Simulation summary

Within a calculation of masses (PBEsol's bands fitted to HSE06's, with spin-orbit coupling), thallous oxide (P-3m1, No. 164) (carriers: holes) is found to have a mean hole mass in HSE06 of 0.19 mₑ, a hole mass in HSE06, in the lightest direction of 0.19 mₑ, a hole mass in HSE06, in the heaviest direction of 0.19 mₑ, a density-of-states mass of the holes in HSE06 of 1.46 mₑ, an assured density-of-states mass of the holes in HSE06 of 1.46 mₑ and a complexity factor of the holes in HSE06 of 21.8. Within a calculation of masses (PBEsol's bands fitted to HSE06's, with spin-orbit coupling), Tl2BaS2 (R-3m, No. 166) (carriers: holes) is found to have a mean hole mass in HSE06 of 0.42 mₑ, a hole mass in HSE06, in the lightest direction of 0.30 mₑ, a hole mass in HSE06, in the heaviest direction of 0.51 mₑ, a density-of-states mass of the holes in HSE06 of 0.40 mₑ, an assured density-of-states mass of the holes in HSE06 of 0.40 mₑ and a complexity factor of the holes in HSE06 of 0.90.